We ran DFT (r2SCAN) on HfPd14In in P4/mmm and found that its interband ε2 (3 eV) is 13 and its interband ε2 (5 eV) is 6.0.
When Sr3IrC4 in C2/m is calculated with DFT (r2SCAN), the interband ε2 (0.5 eV) is 8.6, the interband ε2 (0.75 eV) is 8.7, the interband ε2 (1 eV) is 2.0, the interband ε2 (1.25 eV) is 1.8, the interband ε2 (1.5 eV) is 3.1 and the interband ε2 (2 eV) is 8.0.